[r²SCAN] YSc3 (space group P63/mmc): formation energy relative to the convex hull = 23 meV per atom, E_coh per atom = 4.03 eV/atom, density of states at the Fermi energy = 0.84 per eV per atom, unenhanced Sommerfeld coefficient γ = 7.92 mJ/(mol K²), density = 3.43 g/cc
[r²SCAN] Y3Ir2Ge4 (space group C2/m): formation energy relative to the convex hull = 78 meV per atom, E_coh per atom = 5.56 eV/atom, density of states at the Fermi energy = 0.25 per eV per atom, unenhanced Sommerfeld coefficient γ = 5.31 mJ/(mol K²), density = 8.70 g/cc, SOC-corrected formation energy = -0.871 eV/atom
[r2SCAN+rVV10] tetragonal Ag2CuSbTe4 (space group I-42m, #121): formation energy relative to the convex hull = 78 meV per atom, E_coh per atom = 2.92 eV/atom, density of states at the Fermi energy = 0.32 per eV per atom, unenhanced Sommerfeld coefficient γ = 6.08 mJ/(mol K²), density = 6.16 g/cc, SOC-corrected formation energy = -0.010 eV/atom
[r²SCAN] Y3FeIn3Ge2 (space group P-62m): formation energy relative to the convex hull = 70 meV per atom, E_coh per atom = 4.15 eV/atom, density of states at the Fermi energy = 0.32 per eV per atom, unenhanced Sommerfeld coefficient γ = 6.75 mJ/(mol K²), density = 6.83 g/cc
[r²SCAN] tetragonal ScPd4Zn5 (space group P4/mmm, #123): formation energy relative to the convex hull = 59 meV per atom, E_coh per atom = 3.31 eV/atom, density of states at the Fermi energy = 0.43 per eV per atom, unenhanced Sommerfeld coefficient γ = 10.0 mJ/(mol K²), density = 8.97 g/cc
[r²SCAN] monoclinic AgCu2O2(SO4)2 (space group C2/m, #12): formation energy relative to the convex hull = 147 meV per atom, E_coh per atom = 3.87 eV/atom, density of states at the Fermi energy = 0.06 per eV per atom, unenhanced Sommerfeld coefficient γ = 2.2 mJ/(mol K²), density = 4.29 g/cc
[r²SCAN] orthorhombic MgNiAl (space group Imma, #74): formation energy relative to the convex hull = 75 meV per atom, E_coh per atom = 3.69 eV/atom, density of states at the Fermi energy = 0.31 per eV per atom, unenhanced Sommerfeld coefficient γ = 2.22 mJ/(mol K²), density = 4.16 g/cc
[r2SCAN+rVV10] stannite Ag2ZnSnTe4: formation energy relative to the convex hull = 37 meV per atom, E_coh per atom = 2.90 eV/atom, density of states at the Fermi energy = 0.011 per eV per atom, unenhanced Sommerfeld coefficient γ = 0.24 mJ/(mol K²), density = 5.98 g/cc, SOC-corrected formation energy = -0.210 eV/atom